hexagonal Ti₁₂Ga₃Ge (P6̄m2, #187) was studied in DFT-r2SCAN, where its volume equals 16.1 Å³ per atom.
hexagonal Cu₃Al (P6₃/mmc, #194) was studied in DFT-r2SCAN, where its volume equals 12.1 Å³ per atom.
Within DFT-PBEsol, monoclinic Ag₅Te₂Se (C2/c, #15) (+1.2% biaxial strain in the (001) plane) (remark: doubtful: the average over energy may be far from the value at the Fermi level itself, and can even change the other way) is found to have a density of states within about 0.4 eV of the Fermi level of 0.350 states/eV per atom.
Within DFT-r2SCAN, orthorhombic Hf₂ZrN (Pnna, #52) is found to have a bulk modulus of 147 GPa.